Simulation summary

Pm-3m ZrRu(111) on R-3m Bi(0001) | r²SCAN+rVV10 | ideal work of separation: 2.68 J/m2 | minimum interfacial distance: 2.87 Å | Φ(ZrRu) − Φ(Bi): -0.0355 eV
BaZnOS(001) on a CaMg2As2(0001) substrate | r²SCAN+rVV10 | ideal work of separation: 0.504 J/m2 | minimum interfacial distance: 2.40 Å | interfacial dipole shift: 0.558 eV
BiOF(001) on a La2Si2O7(011) substrate | r²SCAN+rVV10 | ideal work of separation: 0.630 J/m2 | minimum interfacial distance: 2.47 Å | interfacial dipole shift: 1.16 eV
La2SiO5(10-1) on a GaS(0001) substrate | r²SCAN+rVV10 | ideal work of separation: 0.32 J/m2 | minimum interfacial distance: 2.93 Å | interfacial dipole shift: 0.13 eV